Calculations on Ca2 O7 Sb2 in Imma with r2SCAN yield an energy above hull (E$_{hull}$) of 0.0 meV atom⁻¹, an atomisation energy per atom of 5.01 eV per atom, a mass per unit volume of 5.17 g/cc and a formation energy per atom including spin-orbit coupling of -2.352 eV per atom.